crystal  space group  system  measured  functional  result
D022 VAl3  I4/mmm  Hf substituting for V, 1 in 9  -  OFR2  density of states within about 0.4 eV of the Fermi level 0.294 states/eV per atom
WTi₃N₄  No. 221  -  -  r2SCAN  volume 9.6 Å³ per atom
CoSbSe  No. 31  -  -  r2SCAN  absorption of a small sphere in water (400 to 700 nm) 8.0 μm²/μm³; absorption of a small sphere in water (700 to 1350 nm) 1.5 μm²/μm³
AlOCl  Pmmn  -  density = 2.6 g/cm³ (powder, X-ray density, X-ray diffraction)  SCAN  density 2.88 g/cm³
NiMnV4O12  C2  -  -  r2SCAN+U  effective density of valence states at 300 K 1.1e+21 per cm³; distance to the next valence band of its spin 0.09 eV; distance to the valence top of the other spin 1.29 eV
Mg2MnPd6  Pnma  -  -  r2SCAN  bulk modulus 136 GPa
boron diselenide  No. 14  -  -  r2SCAN+rVV10  magnetic moment 0.00 μB per atom
YCaLiBr₆  No. 163  O-for-Br substitution (O_Br)  -  r2SCAN+rVV10 with HSE06 band edges  unpaired electrons (charge +1) 0.00; unpaired electrons (charge 0) 1; unpaired electrons (charge -1) 0.00
CeVSbO6  P-31c  -  -  r2SCAN+U  electrons per atom (filled shells, Sb 5s) 0.7; band centre from the valence band top (filled shells, Sb 5s) -9.25 eV; electrons per atom (filled shells, Sb 5p) 1.0; band centre from the valence band top (filled shells, Sb 5p) -6.23 eV; electrons per atom (filled shells, O 2p) 4.9; band centre from the valence band top (filled shells, O 2p) -3.99 eV
HfCrNSe₂  No. 2  -  -  r2SCAN+rVV10  computed band gap 0.53 eV
AlGa₂Ta  No. 119  -  -  r2SCAN  states at the Fermi level per eV per atom of its element (Ta 5d) 0.44; states at the Fermi level per eV per atom of its element (Ga 4s) 0.001; states at the Fermi level per eV per atom of its element (Ga 4p) 0.030; states at the Fermi level per eV per atom of its element (Al 3p) 0.028
Al₁₀PdLa₂  No. 139  -  -  r2SCAN  colour CIELAB (L*) 82; colour CIELAB (a*) 1; colour CIELAB (b*) 1; colour CIELAB (C*) 2
Pu₆UO₁₂  No. 148  -  -  r2SCAN  density 10.87 g/cm³; energy above competing phases -33 meV/atom; cohesive energy 6.68 eV/atom; states at Fermi level 0.90 per eV per atom
Pd₄HfSc₃  No. 166  -  -  r2SCAN  states at the Fermi level per eV per atom of its element (Sc 3d) 0.72; states at the Fermi level per eV per atom of its element (Hf 5d) 0.85; states at the Fermi level per eV per atom of its element (Pd 4d) 0.19
Ni₃ZrSi₂  No. 12  -  -  r2SCAN  nearest neighbours (Ni–Si) 2.18 Å; nearest neighbours (Zr–Ni) 2.79 Å; nearest neighbours (Zr–Si) 2.80 Å
Au₂YLaSi₂  No. 164  -  -  r2SCAN  interband ε2 (0.5 eV) 37; interband ε2 (0.75 eV) 28; interband ε2 (1 eV) 26; interband ε2 (1.25 eV) 30; interband ε2 (1.5 eV) 24; interband ε2 (2 eV) 14